Computed values

crystal & symmetry & system & theory & formation enthalpy [eV/atom] & measured \\
\hline
V & Im-3m & ISPIN = 1 & r²SCAN & 0.00 & - \\
Ba3Au8Zn3 & C2/m & - & r²SCAN & -0.58 & - \\
YCo5Ga7 & Imm2 & - & r²SCAN & -0.29 & - \\
TiV2O6 & Cm & - & r2SCAN+U & -2.65 & - \\
Sc4PAsBiSb & P2/m & - & BEEF-vdW & -1.06 & - \\
Ag6Zn3F14 & P3 & - & r²SCAN & -1.70 & - \\
Ti3O3N2 & Cm & - & r²SCAN & -2.61 & - \\
LaYRhCu & Amm2 & - & r²SCAN & -0.52 & - \\
Sr(SH)Br & P63mc & - & r2SCAN+rVV10 & -1.56 & - \\
rock salt InN & Fm-3m & - & r²SCAN & 0.07 & InN (P63mc): formation enthalpy = -4.8 kcal/mol (298 K) \\
La2YRhO6 & Pc & - & r2SCAN+rVV10 & -3.11 & - \\
C20H20MnN2O8 & P-1 & - & r2SCAN+rVV10 & -0.39 & - \\
MoCu3 & Fm-3m & - & GGA-PBEsol & 0.34 & - \\
alpha-KHF2 & - & - & HSE & -2.35 & formation enthalpy = -219.98 kcal/mol (298 K) \\
YBiHfO5 & P4mm & - & r2SCAN+rVV10 & -2.95 & - \\
NpMo6S8 & R-3 & - & r²SCAN & -1.05 & - \\